Calculated properties

[r2SCANh] AgAlAs4Si2 in No. 82: formation energy from the elements = -0.2 eV atom⁻¹
[r2SCAN+rVV10] amorphous Al55B45 oxynitride with 10% N (remark: a learned potential made the glass): density ρ = 2.618 g/cc, Young's modulus (Y) = 106.669 GPa, average cation coordination number = 3.905, mean nearest-neighbour bond distance = 1.672 angstrom, formation energy relative to the pure elements = -2.694 eV atom⁻¹
[r2SCAN+rVV10] CsIrTe2 in No. 160: Ir–Te nearest-neighbor distance = 2.70 angstrom, Cs–Te nearest-neighbor distance = 3.69 angstrom
[r2SCAN meta-GGA] Ag5HfMg4 in No. 123: K0 = 79 GPa